Computed values

| formula | space group | method | remark | net magnetic moment [μB/atom] |
|---|---|---|---|---|
| Co7NiSi16 | Fm-3m | DFT (r2SCAN) | - | 0.00 |
| Co2GeSc2 | Immm, orthorhombic | DFT (r2SCAN) | - | 0.20 |
| MnN2Br2 | C2/m | r2SCAN+rVV10 | - | 0.00 |
| MoRe4B3 | Cmcm | DFT (r2SCAN) | - | 0.00 |
| AsBa2Cl | R-3m, rhombohedral | r2SCAN+rVV10 | - | 0.00 |
| CaCoF6 | R-3, rhombohedral | r2SCAN+U | - | 0.12 |
| MnN2Ta | Cmcm, orthorhombic | r2SCAN+rVV10 | - | 0.00 |
| Ho4PtTl | F-43m, cubic | DFT (r2SCAN) | 4f moments left out | 0.00 |